Simulation summary

DD-RSH-CAM gives Br_Se in RbAuSe (Cmcm) a transition level above valence band (+1/-1) of 1.94 eV and a transition level below conduction band (+1/-1) of 1.54 eV.

r2SCAN with HSE06 band edges gives Mo_As in PbAs2O6 (P-31m) a transition level above valence band (+1/0) of 1.66 eV and a transition level below conduction band (+1/0) of 2.20 eV.

DD-RSH-CAM gives O_N in beta-Si3N4 (site 2c at 1/3 2/3 0.25) a transition level above valence band (+1/-1) of 4.68 eV and a transition level below conduction band (+1/-1) of 2.23 eV.

HSE06 hybrid DFT gives Mg_In in Cu2InAlSe4 (I-42m) a transition level above valence band (0/-1) of 0.08 eV and a transition level below conduction band (0/-1) of 1.10 eV.

HSE06 hybrid DFT gives Zr on Si's site in amorphous Si2N2O (mean over sites) (remark: this method failed its lab check in oxides; a learned potential made the glass) a transition level above valence band (0/-1) of 3.69 eV and a transition level below conduction band (0/-1) of 1.00 eV.

DD-RSH-CAM predicts that Si_i in reidite (ZrSiO4) (I41/a) (remark: further charges may be stable) has a transition level above valence band (+4/+2) of 4.96 eV, a transition level below conduction band (+4/+2) of 2.35 eV, a transition level above valence band (+2/0) of 5.64 eV and a transition level below conduction band (+2/0) of 1.67 eV.

r2SCAN with HSE06 band edges gives V_As in Ta4Co5As5 (I-4) (site 2c at 0 0.5 0.25) (remark: further charges may be stable) a transition level above valence band (+1/0) of 1.18 eV, a transition level below conduction band (+1/0) of 0.70 eV, a transition level above valence band (0/-1) of 1.36 eV, a transition level below conduction band (0/-1) of 0.52 eV, a transition level above valence band (-1/-2) of 1.59 eV and a transition level below conduction band (-1/-2) of 0.29 eV.

HSE06 hybrid DFT predicts that Zr on Bi's site in CsBiF6 (R-3) has a transition level above valence band (+1/0) of 1.61 eV, a transition level below conduction band (+1/0) of 3.79 eV, a transition level above valence band (0/-1) of 2.71 eV and a transition level below conduction band (0/-1) of 2.68 eV.

r2SCAN with HSE06 band edges gives Si_Al in GaAlO3 (R32) a transition level above valence band (+1/0) of 5.99 eV and a transition level below conduction band (+1/0) of 0.03 eV.

HSE06 hybrid DFT gives Pm_Sn in Be2Sn2As3P (C2) (remark: 4f levels left out) a transition level above valence band (0/-1) of 0.03 eV and a transition level below conduction band (0/-1) of 1.33 eV.

r2SCAN with HSE06 band edges predicts that Ge on B's site in LiBO2 (I-42d) (remark: further charges may be stable) has a transition level above valence band (+1/-1) of 5.94 eV, a transition level below conduction band (+1/-1) of 3.27 eV, a transition level above valence band (-1/-2) of 8.56 eV, a transition level below conduction band (-1/-2) of 0.66 eV, a transition level above valence band (-2/-3) of 8.85 eV and a transition level below conduction band (-2/-3) of 0.36 eV.

r2SCAN+rVV10 with HSE06 band edges predicts that H_i in Bi4Se3S3 (Pmc21) has a transition level above valence band (+1/-1) of 1.47 eV and a transition level below conduction band (+1/-1) of 0.21 eV.